First-principles data

When sodium gadolinium selenide (NaGdSe₂) (space group R3̄m) is calculated with r2SCAN+rVV10, the shear modulus is 28.4 GPa, the elastic modulus (E) is 69.9 GPa, the Poisson's ratio is 0.23, the density is 5.48 g cm⁻³, the B is 42.0 GPa and the universal elastic anisotropy index is 0.42.
When intermetallic Pd₉ZnIn₂ (space group P4/mmm) is calculated with r2SCAN, the nearest-neighbour spacing d(Pd–Pd) is 2.72 angstrom, the closest Pd–Zn contact distance is 2.72 angstrom and the closest Pd–In contact distance is 2.82 angstrom.
We ran r2SCAN on intermetallic TaRhGa (space group P6̄2m) and found that its shear modulus is 95.1 GPa, its elastic modulus (E) is 249 GPa, its Poisson's ratio is 0.31, its density is 12.9 g cm⁻³, its B is 219 GPa and its universal elastic anisotropy index is 0.04.
We ran r2SCAN+rVV10 on rubidium lithium rhodium chloride (RbLiRhCl₆) (space group C2) and found that its closest Rh–Cl contact distance is 2.29 angstrom, its closest Li–Cl contact distance is 2.41 angstrom and its closest Rb–Cl contact distance is 3.20 angstrom.
We ran the study of adsorption in HSE06+D4 (starting from r2SCAN's structures) on a (130)-oriented surface of tungsten cobalt boride (W₃CoB₃) (space group Cmcm) and found that its E_ads(O) from HSE06+D4 is -1.64 eV.
When magnesium nickel iridium silicide (Mg₂Ni₃IrSi₄) (space group P4̄m2) is calculated with r2SCAN, the bulk modulus B is 151 GPa.
We ran HSE06 on cesium actinium cobalt oxide (CsAcCoO₄) (space group P2₁/m) and found that its calculated smallest direct band-gap energy Eg,dir is 3.17 eV and its calculated E_gap with SO coupling is 3.15 eV.
We ran HSE06 on calcium magnesium antimonide (CaMg₂Sb₂) (space group P3̄m1) and found that its calculated Eg is 1.34 eV.